monoclinic Pu2LaTl3Se6 (space group C2/m)
functional: r2SCAN+rVV10
electron effective mass: 25.00 m0

triclinic C10H6Te2 (space group P-1), P = 0.5 GPa
functional: rVV10
electron effective mass: 1.44 m0

trigonal CoNiZnF6 (space group P-31c)
functional: r2SCAN+U
electron effective mass: 9.60 m0

trigonal WMnPbO6 (space group P312)
functional: BEEF-vdW
electron effective mass: 1.87 m0

monoclinic Rb2TeBr2Cl2I2 (space group C2/m), uniaxial strain ∥ [010]: -3%
functional: HSE06
remark: doubtful
electron effective mass: 0.55 m0

tetragonal Au2KP (space group I-42d), under biaxial strain of +0.75% in the (001) plane
functional: vdW-DF-C09
electron effective mass: 0.17 m0

tetragonal SnTl2MgS4 (space group I-42m)
functional: AK13
electron effective mass: 0.47 m0

trigonal HoCaNaBr6 (space group P-31c)
functional: r2SCAN+rVV10
electron effective mass: 1.50 m0

Tm2O2S (space group P-3m1)
functional: r2SCAN
electron effective mass: 0.67 m0

tetragonal YPS4 (space group I41/acd)
functional: r2SCAN
electron effective mass: 1.90 m0

monoclinic Co2Na5O5 (space group C2/c)
functional: r2SCAN+U
electron effective mass: 26.00 m0

tetragonal GaAlNi4Zr4Sb2 (space group I-4)
functional: PBEsol
remark: doubtful
electron effective mass: 0.59 m0

tetragonal Li2SrBaS2F2 (space group P4mm)
functional: PBEsol
electron effective mass: 0.56 m0

trigonal PtSnZrS6 (space group P3m1), under biaxial strain of +0.5% in the (0001) plane
functional: LDA
electron effective mass: 0.55 m0

orthorhombic Si2Se (space group Cmcm)
functional: HSE06
electron effective mass: 0.32 m0

tetragonal LuBa2O3Cl (space group P4/nmm)
functional: OFR2
electron effective mass: 0.67 m0